Calculated properties

- Ni3Sb (space group I4/mmm, #139): PBEsol+DMFT electronic heat capacity coefficient γ 5.628 mJ/(mol K²)
- Mo6SiAs (space group Pm-3): PBEsol+DMFT electronic heat capacity coefficient γ 10.296 mJ/(mol K²)
- AlCo3Hf2 (space group Cmmm, #65): PBEsol+DMFT electronic heat capacity coefficient γ 24.516 mJ/(mol K²)
- Ru2LuLaO6 (space group R3, #146): PBEsol+DMFT electronic heat capacity coefficient γ 101.2 mJ/(mol K²)
- Nb3TaCN3 (space group P4mm, #99): PBEsol+DMFT electronic heat capacity coefficient γ 8.232 mJ/(mol K²)
- Mn6SiGeC2 (space group I-42m): PBEsol+DMFT electronic heat capacity coefficient γ 193.3 mJ/(mol K²)
- Ni3In2Se2 (space group R-3m), at 8 GPa: PBEsol+DMFT electronic heat capacity coefficient γ 9.744 mJ/(mol K²)
- CoRh5 (space group P-3m1, #164), +1% biaxial strain in the (0001) plane: PBEsol+DMFT electronic heat capacity coefficient γ 37.920 mJ/(mol K²)
- Os3MnHf2 (space group R-3m, #166): PBEsol+DMFT electronic heat capacity coefficient γ 34.176 mJ/(mol K²)
- 3R-NbS2: PBEsol+DMFT electronic heat capacity coefficient γ 7.476 mJ/(mol K²) [experimental value: NbS2 (phase not stated): Sommerfeld coefficient = 10.71 mJ/(mol K²)]
- TaCo6Ga (space group P4/mmm): PBEsol+DMFT electronic heat capacity coefficient γ 66.848 mJ/(mol K²)
- Ti2MgB6 (space group P6/mmm, #191): PBEsol+DMFT electronic heat capacity coefficient γ 4.509 mJ/(mol K²)
- Co4Ni (space group Immm), (001) surface, 6.1 Å film: PBEsol+DMFT electronic heat capacity coefficient γ 108.75 mJ/(mol K²)
- V2TiTa3N6 (space group P-6, #174): PBEsol+DMFT electronic heat capacity coefficient γ 7.34 mJ/(mol K²)
- Al3NiPtIr (space group P4mm, #99): PBEsol+DMFT electronic heat capacity coefficient γ 4.296 mJ/(mol K²)
- ordered TiSi0.5Ge0.5 (space group Cmmm, #65): PBEsol+DMFT electronic heat capacity coefficient γ 3.156 mJ/(mol K²)
- D022 Pd3Nb (space group I4/mmm, #139), +3% biaxial strain in the (110) plane, other dimensions held: PBEsol+DMFT electronic heat capacity coefficient γ 5.924 mJ/(mol K²)
- AlTiNa2Te4 (space group P-3m1, #164), 1 + 1 superlattice: PBEsol+DMFT electronic heat capacity coefficient γ 21.848 mJ/(mol K²)
- AlNb3 (space group P4/mmm, #123), +4.5% shear strain between [110] and [001]: PBEsol+DMFT electronic heat capacity coefficient γ 7.344 mJ/(mol K²) [experimental value: unstrained AlNb3 (A15, Pm-3n): Sommerfeld coefficient = 30 mJ/(mol K²) (unirradiated, derived from upper critical field slope, Hc2 slope and resistivity)]
- Mo2Zr5 (space group I4/mmm, #139): PBEsol+DMFT electronic heat capacity coefficient γ 26.754 mJ/(mol K²)
- NiRh4 (space group Immm, #71): PBEsol+DMFT electronic heat capacity coefficient γ 22.720 mJ/(mol K²)
- Fe2C (space group Pbcm, #57): PBEsol+DMFT electronic heat capacity coefficient γ 35.61 mJ/(mol K²)
- TiV2S5Te (space group P3m1, #156): PBEsol+DMFT electronic heat capacity coefficient γ 36.135 mJ/(mol K²)
- CuCo3Nb2 (space group R-3m, #166): PBEsol+DMFT electronic heat capacity coefficient γ 22.104 mJ/(mol K²)